rhombohedral AlSbO₃ (R3̄) by r2SCAN+D4 => unit cell volume (hexagonal axes, Z = 6) 419.1 Å³
monoclinic Cd₂Pb₂SSe₃ (Cm) by PET-MAD-S 1.6+D3(BJ) (machine-learned potential) => unit cell volume 397.8 Å³, number of formula units Z 2
CaMnF6 (R-3) by HSE06 (remark: doubtful: two programs disagree under PBEsol) => unit cell volume (hexagonal axes, 24 atoms) 376.0 Å³, volume per atom 15.67 Å³
PtRhCo2 (R-3m) by PBE => unit cell volume (hexagonal axes, 12 atoms) 159.0 Å³, volume per atom 13.25 Å³
WVZrSnS8 (P-1) by SevenNet-l3i5 (machine-learned potential) => unit cell volume (Z = 1) 260.9 Å³
Ga2Al4As3Sb3 (Cm) by BLYP => unit cell volume (Z = 2) 675.9 Å³, volume per atom 28.16 Å³
tetragonal Zn₂CoFe₃Ti₆ (I4mm) by r2SCAN (remark: doubtful) => unit cell volume 336.7 Å³, number of formula units Z 2, volume per atom 14.03 Å³
hexagonal Ce₂O₃ by r2SCAN+U => unit cell volume (5 atoms) 79.30 Å³
rhombohedral Sc₂AsS (R3̄m) by HSE06 => unit cell volume (hexagonal axes, Z = 3) 227.4 Å³
Hf3Ru2Ni (P4/mmm) by r2SCAN => unit cell volume 99.12 Å³, number of formula units Z 1, volume per atom 16.52 Å³
orthorhombic NiLaSrO₄ (Cmmm) by r2SCAN => unit cell volume 362.6 Å³, number of atoms in the cell 28
trigonal AlGaInSb₃ (P3m1) by PBEsol => unit cell volume (Z = 1) 185.0 Å³, volume per atom 30.84 Å³
cubic AlCuAgTi (F4̄3m) by PET-OMat-S (machine-learned potential) => unit cell volume 244.5 Å³, number of formula units Z 4, volume per atom 15.28 Å³
tetragonal IrRuMn₂ (P4/mmm) by r2SCAN => unit cell volume 53.72 Å³, number of atoms in the cell 4, volume per atom 13.43 Å³
HfTi2SnO8 (Imm2) by PBEsol => unit cell volume 273.4 Å³, number of formula units Z 2
Co5CuSn2 (Pmm2) by PBEsol => unit cell volume 100.5 Å³, number of formula units Z 1
orthorhombic ZnIr₃ (Pmmm) by vdW-DF-cx => unit cell volume 55.90 Å³, number of formula units Z 1
cubic Pt₄BaRb (F4̄3m) by PBE => unit cell volume (24 atoms) 511.7 Å³
tetragonal Ag₃Ru₄W (I4/mmm) by HSEsol => unit cell volume (16 atoms) 233.2 Å³
rhombohedral CsIBr₆ (R3̄) by HSE06 => unit cell volume (hexagonal axes) 959.1 Å³, number of atoms in the cell 24, volume per atom 39.96 Å³
monoclinic CH₆N₈O₅ (P2₁/m) by r2SCAN+rVV10 => unit cell volume (Z = 2) 379.2 Å³
CuAlSSe (Cc) by PBE => unit cell volume (Z = 4) 327.0 Å³
tetragonal RuNb₂ (I4/mmm) by revTPSS => unit cell volume 97.99 Å³, number of formula units Z 2
GaAl2As3 (P3m1) by LDA => unit cell volume 133.6 Å³, number of formula units Z 1